Computed values

Task: estimate the r²SCAN result for the (100) face of Nb5SrSe8 (C2/m, monoclinic) (top layer 0.5 Se (out of 2 Se), then SrNb, 2 Se and Nb).
Answer: E_vac − E_F 3.5 eV

Task: estimate the r²SCAN result for the (110) face of Al18Mo2Mg3 (Fd-3m, cubic) (top layer 3 Al, then 2 Al).
Answer: E_vac − E_F 4.2 eV

Task: estimate the r²SCAN result for the (101) face of Cu2RhHf (I4/mmm, tetragonal) (top layer a half-occupied layer of Hf, then Cu).
Answer: E_vac − E_F 3.3 eV

Task: estimate the r²SCAN result for the (0001) face of CuLaSi (P63/mmc, hexagonal) (top layer La, then CuSi).
Answer: E_vac − E_F 3.2 eV

Q: What does r²SCAN give for the (101) face of SnNiY (Pnma, orthorhombic) (top layer Y, then SnNiY)?
A: The E_vac − E_F is 3.2 eV.

Q: What does r²SCAN give for the (110) face of CuAgSr2O4 (P4/mmm, tetragonal) (top layer AgCuO2, then O)?
A: The E_vac − E_F is 5.7 eV.

Q: What does r²SCAN give for the (100) surface of Y2RhGa3 (Cm) (ending in Y over Ga)?
A: The E_vac − E_F is 3.2 eV.

Task: estimate the r²SCAN result for the (011) surface of Ru7IrO16 (Immm) (ending in O over RuO2, O, Ru, O, RuO2, O, Ru, O and IrO2).
Answer: E_vac − E_F 5.7 eV

Task: estimate the r²SCAN result for the (100) surface of spinel LiTi2O4 (Fd-3m).
Answer: E_vac − E_F 2.6 eV

Q: What does r2SCAN+rVV10 give for the (100) face of HgCu2GeTe3S (Cm, monoclinic) (top layer a half-occupied layer of Hg, then 3 Te)?
A: The E_vac − E_F is 5.7 eV.

Task: estimate the GGA-PBEsol result for the (116) face of Fe2SmSi2 (I4/mmm, tetragonal) (spin-restricted).
Answer: E_vac − E_F 4.0 eV

Q: What does r²SCAN give for the (110) face of Al4Nb2Sc (I4/mmm, tetragonal) (top layer Al, then 2 Nb)?
A: The E_vac − E_F is 4.6 eV.

Task: estimate the r²SCAN result for the (010) surface of ThReB4 (Cmmm) (ending in Th over 2 B).
Answer: E_vac − E_F 3.1 eV

Q: What does GGA-PBEsol give for the (010) face of ordered Sc0.25In0.25Ga0.5N (C2/m, monoclinic) (slab thickness = 7.8 Å)?
A: The E_vac − E_F is 4.5 eV.

Q: What does r²SCAN give for the (010) face of TiScGe4 (Amm2, orthorhombic) (slab thickness = 9.3 Å)?
A: The E_vac − E_F is 4.2 eV.

Task: estimate the LDA result for the (010) face of ZnAg2CaF8 (C2/m, monoclinic) (slab thickness = 10.3 Å).
Answer: E_vac − E_F 7.3 eV

Task: estimate the r²SCAN result for the (110) face of ZrScP2 (P4/mmm, tetragonal).
Answer: E_vac − E_F 3.7 eV

Experimentally, TiSi2 (Fddd) has a work function of 3.95 eV.
Q: What does r²SCAN give for the (001) surface of C54 TiSi2 (Fddd)?
A: The E_vac − E_F is 3.6 eV.

Task: estimate the r²SCAN result for the (0001) face of NiAs-type IrSb (top layer Ir, then Sb).
Answer: E_vac − E_F 4.6 eV

Experiment gives HfSi2 (Cmcm) a work function of 4.51 eV (298 K).
Task: estimate the MS-B86bl result for the (0001) face of HfSi2 (P6222, hexagonal) (slab thickness = 11.3 Å).
Answer: E_vac − E_F 3.4 eV

Q: What does r2SCAN+rVV10 give for the (211) face of Bi4Au3La3 (I-43d, cubic) (top layer Au, then Bi)?
A: The E_vac − E_F is 4.4 eV.